DFT results

When Ta5W4 in I4/mmm is calculated with r²SCAN, the bulk modulus is 245 GPa.
When CaSnS2 in P4/mmm is calculated with GGA-PBEsol, the bulk modulus is 62 GPa.
When monoclinic CsNbSBr₄ in C2 is calculated with r²SCAN+rVV10, the bulk modulus is 14 GPa.
When orthorhombic silicon phosphide in Cmc2₁ is calculated with r²SCAN+rVV10, the bulk modulus is 36 GPa.
We ran GFN1-xTB (tight binding) on orthorhombic B₅N₃PAs in Imm2 and found that its bulk modulus is 260 GPa.
When orthorhombic La₂Ga₂O₂Se₃S in Pmc2₁ is calculated with HSE, the bulk modulus is 74 GPa.
We ran MACE-MPA-0 (machine-learned potential) on tetragonal intermetallic CoPt₂Zn in P4mm and found that its bulk modulus is 190 GPa.
When cubic Lu₄NO₃ in Pm-3m is calculated with vdW-DF-C09, the bulk modulus is 171 GPa.
When tetragonal Mg₂Cd₃S₅ (magnesium cadmium sulfide) in I-4m2 is calculated with PET-OMAD-S (machine-learned potential), the bulk modulus is 58 GPa.
We ran r²SCAN+rVV10 on rhombohedral TlLaSe₂ (thallium lanthanum selenide) in R-3m and found that its bulk modulus is 41 GPa.
We ran r²SCAN on monoclinic BiInAl₂S₆ (bismuth indium aluminum sulfide) in C2/c and found that its bulk modulus is 68 GPa.
We ran HSE on hexagonal intermetallic Sc₃Ir₂Hg₃ in P-62m (at the lattice parameters of Sc₃Ir₂Ag₃) and found that its bulk modulus is 139 GPa.
We ran HSE on BaFe2PAs in I4mm and found that its bulk modulus is 91 GPa.
When tetragonal intermetallic Rh₃Al in I4/mmm is calculated with r²SCAN, the bulk modulus is 241 GPa.
When orthorhombic intermetallic Ti₂Cu₅Ni₅ in Pmmm ((1,1) superlattice) is calculated with EAM (force field), the bulk modulus is 120 GPa.
When orthorhombic sodium iron trifluoride (NaFeF₃) in Cmcm is calculated with r²SCAN+U, the bulk modulus is 68 GPa.
When orthorhombic La₃Rh₂Ge₃ (lanthanum rhodium germanide) in Cmcm is calculated with r²SCAN, the bulk modulus is 78 GPa.
We ran r²SCAN on GaRhTaO6 in P42nm and found that its bulk modulus is 238 GPa.
We ran r²SCAN on Nb2BP in P63/mmc and found that its bulk modulus is 213 GPa.
We ran r²SCAN+U on tetragonal Ba₅Y₈Mn₄O₂₁ (barium yttrium manganese oxide) in I4/m and found that its bulk modulus is 124 GPa.
We ran r²SCAN on orthorhombic intermetallic Sc₂NiIn₂Sn₄ in Cmmm and found that its bulk modulus is 73 GPa.
When monoclinic Mn₃NbO₈ (manganese niobium oxide) in Cc is calculated with r²SCAN+U, the bulk modulus is 128 GPa.
We ran r²SCAN on orthorhombic intermetallic Ca₂Ni₂Ag in Immm and found that its bulk modulus is 68 GPa.
We ran r²SCAN on tetragonal intermetallic ZrRh₄In₃ in I4/mmm and found that its bulk modulus is 175 GPa.